Computed values

According to r2SCAN shifted to the HSE06 gap + spin-orbit coupling, TlIBr (I4/mmm) has a refractive index at long wavelengths of 2.42, an electronic permittivity of 5.84, a refractive index at 589 nm of 2.74, a birefringence at long wavelengths of 0.895, a birefringence at 589 nm of 1.402 and an onset of direct absorption at 1 per μm of 2.42 eV.
According to r2SCAN shifted to the HSE06 gap, BiAgSr₃O₆ (R-3c) has a refractive index at long wavelengths of 1.99, an electronic permittivity of 3.97, a refractive index at 589 nm of 2.05, a birefringence at long wavelengths of 0.029, a birefringence at 589 nm of 0.030 and a Abbe number of 20.
According to r2SCAN shifted to the HSE06 gap + spin-orbit coupling, LaIrF6 (P-31c) has a refractive index at long wavelengths of 1.60, an electronic permittivity of 2.55, a refractive index at 589 nm of 1.61, a birefringence at long wavelengths of 0.025, a birefringence at 589 nm of 0.027 and a Abbe number of 54.
According to r2SCAN shifted to the HSE06 gap, ErHP₄O₁₂ (P2₁/c) has a refractive index at long wavelengths of 1.58, an electronic permittivity of 2.50, a refractive index at 589 nm of 1.59, a birefringence at long wavelengths of 0.012, a birefringence at 589 nm of 0.013 and a Abbe number of 82.
According to r2SCAN+U shifted to the HSE06 gap, VMg₂K₃F₉ (P-3m1) has a refractive index at long wavelengths of 1.45, an electronic permittivity of 2.09, a refractive index at 589 nm of 1.45, a birefringence at long wavelengths of 0.000, a birefringence at 589 nm of 0.001 and a Abbe number of 100.
At the r2SCAN+rVV10 shifted to the HSE06 gap level, ScS₂H (Cmc2₁) shows a refractive index at long wavelengths of 2.29, an electronic permittivity of 5.22, a refractive index at 589 nm of 2.44, a birefringence at long wavelengths of 0.203, a birefringence at 589 nm of 0.303 and an onset of direct absorption at 1 per μm of 3.04 eV.
At the r2SCAN+rVV10 shifted to the HSE06 gap level, BaAu2GeTe2S2 (C2) shows a refractive index at long wavelengths of 2.85, an electronic permittivity of 8.13, a refractive index at 589 nm of 3.33, a birefringence at long wavelengths of 0.285, a birefringence at 589 nm of 0.423 and an onset of direct absorption at 1 per μm of 1.51 eV.
At the r2SCAN shifted to the HSE06 gap level, AuCa₂As (Fm-3m) shows a refractive index at long wavelengths of 5.57, an electronic permittivity of 31.0, a refractive index at 589 nm of 3.80, an onset of direct absorption at 1 per μm of 0.55 eV, a computed onset above band gap of 0.16 eV and an onset of direct absorption at 10 per μm of 0.81 eV.
According to r2SCAN+U shifted to the HSE06 gap, ScMn₂O₅ (Pbam) has a refractive index at long wavelengths of 2.30, an electronic permittivity of 5.28, a refractive index at 589 nm of 2.39, a birefringence at long wavelengths of 0.161, a birefringence at 589 nm of 0.176 and a Abbe number of 20.
According to r2SCAN+rVV10 shifted to the HSE06 gap, C16H14N4O4 (P-1) has a refractive index at long wavelengths of 1.94, an electronic permittivity of 3.78, a refractive index at 589 nm of 2.37, a birefringence at long wavelengths of 0.617, a birefringence at 589 nm of 0.901 and an onset of direct absorption at 1 per μm of 2.13 eV.
At the r2SCAN shifted to the HSE06 gap level, TiVP₃O₁₂ (R3c) shows a refractive index at long wavelengths of 2.06, an electronic permittivity of 4.23, a refractive index at 589 nm of 2.27, a birefringence at long wavelengths of 0.068, a birefringence at 589 nm of 0.108 and an onset of direct absorption at 1 per μm of 2.68 eV.
According to r2SCAN+U shifted to the HSE06 gap, CrRa₂F₆ (Cmce) has a refractive index at long wavelengths of 1.61, an electronic permittivity of 2.59, a refractive index at 589 nm of 1.63, a birefringence at long wavelengths of 0.025, a birefringence at 589 nm of 0.038 and a Abbe number of 41.
According to r2SCAN shifted to the HSE06 gap + spin-orbit coupling, CsPb3Cl7 (C2/m) has a refractive index at long wavelengths of 2.08, an electronic permittivity of 4.32, a refractive index at 589 nm of 2.18, a birefringence at long wavelengths of 0.096, a birefringence at 589 nm of 0.130 and a Abbe number of 14.
At the r2SCAN shifted to the HSE06 gap level, NbRb₂O₂F₃ (Pnma) shows a refractive index at long wavelengths of 1.67, an electronic permittivity of 2.78, a refractive index at 589 nm of 1.69, a birefringence at long wavelengths of 0.092, a birefringence at 589 nm of 0.102 and a Abbe number of 37.
At the r2SCAN shifted to the HSE06 gap level, FeZrTe (F-43m) shows a refractive index at long wavelengths of 4.00, an electronic permittivity of 16.0, a refractive index at 589 nm of 4.86, an onset of direct absorption at 1 per μm of 2.58 eV, a computed onset above band gap of 0.80 eV and an onset of direct absorption at 10 per μm of 2.63 eV.
At the r2SCAN+rVV10 shifted to the HSE06 gap level, Gd₂(C₃H₂O₆)₃·6H₂O (R32) shows a refractive index at long wavelengths of 1.55, an electronic permittivity of 2.41, a refractive index at 589 nm of 1.57, a birefringence at long wavelengths of 0.039, a birefringence at 589 nm of 0.041 and a Abbe number of 61.
At the r2SCAN shifted to the HSE06 gap level, Li3Dy2ErSe6 (C2/m) shows a refractive index at long wavelengths of 2.47, an electronic permittivity of 6.09, a refractive index at 589 nm of 2.63, a birefringence at long wavelengths of 0.109, a birefringence at 589 nm of 0.150 and an onset of direct absorption at 1 per μm of 3.54 eV.
At the r2SCAN+rVV10 shifted to the HSE06 gap level, YPbKCl₆ (P-31c) shows a refractive index at long wavelengths of 1.77, an electronic permittivity of 3.12, a refractive index at 589 nm of 1.80, a birefringence at long wavelengths of 0.052, a birefringence at 589 nm of 0.059 and a Abbe number of 29.
At the r2SCAN+rVV10 shifted to the HSE06 gap level, RbKMgCl4 (I4mm) shows a refractive index at long wavelengths of 1.62, an electronic permittivity of 2.62, a refractive index at 589 nm of 1.64, a birefringence at long wavelengths of 0.002, a birefringence at 589 nm of 0.002 and a Abbe number of 51.
According to r2SCAN+U shifted to the HSE06 gap, RbCeMgBr6 (P-31c) has a refractive index at long wavelengths of 1.61, an electronic permittivity of 2.61, a refractive index at 589 nm of 1.63, a birefringence at long wavelengths of 0.023, a birefringence at 589 nm of 0.025 and a Abbe number of 50.
According to r2SCAN shifted to the HSE06 gap, InNa₄SbO₆ (C2) has a refractive index at long wavelengths of 1.76, an electronic permittivity of 3.11, a refractive index at 589 nm of 1.79, a birefringence at long wavelengths of 0.042, a birefringence at 589 nm of 0.045 and a Abbe number of 35.
According to r2SCAN shifted to the HSE06 gap, BaCuCmS₃ (Cmcm) has a refractive index at long wavelengths of 2.47, an electronic permittivity of 6.12, a refractive index at 589 nm of 2.64, a birefringence at long wavelengths of 0.100, a birefringence at 589 nm of 0.121 and an onset of direct absorption at 1 per μm of 2.71 eV.
At the r2SCAN shifted to the HSE06 gap level, α-MnSe (Fm-3m) shows a refractive index at long wavelengths of 2.81, an electronic permittivity of 7.87, a refractive index at 589 nm of 3.03, an onset of direct absorption at 1 per μm of 3.08 eV, a computed onset above band gap of 0.77 eV and an onset of direct absorption at 10 per μm of 3.27 eV. In experiments on it, the refractive index is 2.697 (cubic) and the electronic permittivity is 8 (α, between 0.1 and 1.0 eV, infrared reflectivity dispersion analysis).
According to r2SCAN shifted to the HSE06 gap, K₄GeO₄ (P-1) has a refractive index at long wavelengths of 1.61, an electronic permittivity of 2.60, a refractive index at 589 nm of 1.63, a birefringence at long wavelengths of 0.013, a birefringence at 589 nm of 0.014 and a Abbe number of 42.